DFT results

Compound & Space group & Theory & Result \\
\hline
CaAlSn2 & I4/mmm & DFT (r2SCAN) & interband ε2 (0.5 eV) 11; interband ε2 (0.75 eV) 13; interband ε2 (1 eV) 21; interband ε2 (1.25 eV) 21; interband ε2 (1.5 eV) 20; interband ε2 (2 eV) 20 \\
In5Sb & Amm2 & DFT (r2SCAN) & interband ε2 (3 eV) 8.3; interband ε2 (5 eV) 2.1 \\
ZnAlSb2 & I-42d & r²SCAN+rVV10 & interband ε2 (3 eV) 4.4; interband ε2 (5 eV) 11 \\
MgZn2Ga5 & Immm & DFT (r2SCAN) & interband ε2 (0.5 eV) 134; interband ε2 (0.75 eV) 128; interband ε2 (1 eV) 103; interband ε2 (1.25 eV) 83; interband ε2 (1.5 eV) 54; interband ε2 (2 eV) 33 \\
Pt2PdSb & P4/mmm & DFT (r2SCAN) & interband ε2 (3 eV) 17; interband ε2 (5 eV) 8.2 \\
ZrTa2Nb & P4/mmm & DFT (r2SCAN) & interband ε2 (0.5 eV) 82; interband ε2 (0.75 eV) 42; interband ε2 (1 eV) 26; interband ε2 (1.25 eV) 31; interband ε2 (1.5 eV) 23; interband ε2 (2 eV) 14 \\
Ba2RhBi6 & P-3m1 & r²SCAN+rVV10 & interband ε2 (0.5 eV) 83; interband ε2 (0.75 eV) 57; interband ε2 (1 eV) 34; interband ε2 (1.25 eV) 31; interband ε2 (1.5 eV) 26; interband ε2 (2 eV) 22 \\
CaMg2Pt & Pnma & DFT (r2SCAN) & interband ε2 (0.5 eV) 77; interband ε2 (0.75 eV) 39; interband ε2 (1 eV) 46; interband ε2 (1.25 eV) 28; interband ε2 (1.5 eV) 19; interband ε2 (2 eV) 11 \\
Cr2MnFe & Pmmm & DFT (r2SCAN) & interband ε2 (0.5 eV) 29; interband ε2 (0.75 eV) 26; interband ε2 (1 eV) 20; interband ε2 (1.25 eV) 20; interband ε2 (1.5 eV) 21; interband ε2 (2 eV) 24 \\
LiCa2Pd3 & R-3m & DFT (r2SCAN) & interband ε2 (0.5 eV) 37; interband ε2 (0.75 eV) 44; interband ε2 (1 eV) 30; interband ε2 (1.25 eV) 17; interband ε2 (1.5 eV) 13; interband ε2 (2 eV) 12 \\
La2Pd5Zn & I4mm & DFT (r2SCAN) & interband ε2 (3 eV) 12; interband ε2 (5 eV) 9.1 \\
CaPdAu6 & P4/mmm & DFT (r2SCAN) & interband ε2 (0.5 eV) 83; interband ε2 (0.75 eV) 48; interband ε2 (1 eV) 25; interband ε2 (1.25 eV) 16; interband ε2 (1.5 eV) 13; interband ε2 (2 eV) 9.9 \\
MoAl5 & P321 & DFT (r2SCAN) & interband ε2 (0.5 eV) 26; interband ε2 (0.75 eV) 16; interband ε2 (1 eV) 19; interband ε2 (1.25 eV) 26; interband ε2 (1.5 eV) 33; interband ε2 (2 eV) 28 \\
ordered Hg0.2Cd0.8O & C2/m & DFT (r2SCAN) & interband ε2 (0.5 eV) 0.07; interband ε2 (0.75 eV) 0.08; interband ε2 (1 eV) 0.08; interband ε2 (1.25 eV) 0.11; interband ε2 (1.5 eV) 1.2; interband ε2 (2 eV) 2.7 \\
Ta2PdPt9 & P4/mmm & DFT (r2SCAN) & interband ε2 (3 eV) 23; interband ε2 (5 eV) 7.6 \\
Ba4RhI2Cl & P2/m & r²SCAN+rVV10 & interband ε2 (0.5 eV) 11; interband ε2 (0.75 eV) 4.9; interband ε2 (1 eV) 2.6; interband ε2 (1.25 eV) 2.1; interband ε2 (1.5 eV) 2.5; interband ε2 (2 eV) 5.3 \\
CuAu5Bi4 & I4 & DFT (r2SCAN) & interband ε2 (0.5 eV) 129; interband ε2 (0.75 eV) 103; interband ε2 (1 eV) 74; interband ε2 (1.25 eV) 47; interband ε2 (1.5 eV) 30; interband ε2 (2 eV) 20 \\
Sr4InSi3 & Pmm2 & DFT (r2SCAN) & interband ε2 (0.5 eV) 5.8; interband ε2 (0.75 eV) 8.9; interband ε2 (1 eV) 9.7; interband ε2 (1.25 eV) 7.3; interband ε2 (1.5 eV) 9.3; interband ε2 (2 eV) 11 \\
Ni3Si2 & Pnma & DFT (r2SCAN) & interband ε2 (3 eV) 9.1; interband ε2 (5 eV) 11 \\
ordered SrGa0.5Al3.5 & P-4m2 & DFT (r2SCAN) & interband ε2 (0.5 eV) 23; interband ε2 (0.75 eV) 23; interband ε2 (1 eV) 19; interband ε2 (1.25 eV) 18; interband ε2 (1.5 eV) 21; interband ε2 (2 eV) 33 \\
Rh3PdPt4 & I4/mmm & DFT (r2SCAN) & interband ε2 (3 eV) 13; interband ε2 (5 eV) 4.4 \\
Hf3CuO & Cmcm & DFT (r2SCAN) & interband ε2 (0.5 eV) 34; interband ε2 (0.75 eV) 22; interband ε2 (1 eV) 19; interband ε2 (1.25 eV) 21; interband ε2 (1.5 eV) 23; interband ε2 (2 eV) 19 \\
Ca3Mg3Zn2 & P-62m & DFT (r2SCAN) & interband ε2 (0.5 eV) 96; interband ε2 (0.75 eV) 40; interband ε2 (1 eV) 25; interband ε2 (1.25 eV) 21; interband ε2 (1.5 eV) 15; interband ε2 (2 eV) 7.2 \\
B2 TbZn & - & DFT (r2SCAN) & interband ε2 (3 eV) 13; interband ε2 (5 eV) 5.4 \\